Calculated properties

r2SCAN+U+rVV10, harmonic, at constant volume predicts that cubic BeCo2O4 (space group Fd-3m) has a harmonic heat capacity at 298 K by r2SCAN+U of 106.4 J/(mol K).
In experiments on TiO2 (Pbca), the heat capacity is 53.7 J/(mol K) (brookite, 292 to 322 K). r2SCAN+U, harmonic, at constant volume gives TiO2-OI (space group Pbca) a harmonic heat capacity at 298 K by r2SCAN+U of 53.7 J/(mol K).
r2SCAN+U, harmonic, at constant volume predicts that W3TeO12 (space group P1) has a harmonic heat capacity at 298 K by r2SCAN+U of 288 J/(mol K).
r2SCAN+U, harmonic, at constant volume gives cubic La3TmCu28O48 (space group Fm-3) (element: Tm) a harmonic heat capacity at 298 K by r2SCAN+U of 1512 J/(mol K).